C28H32ClCuN8S4 (I-4) was studied in r²SCAN+rVV10, where its distance to the convex hull equals 162 meV per atom, its crystal binding energy relative to isolated atoms equals 4.78 eV atom⁻¹ and its density equals 1.47 g/cm³.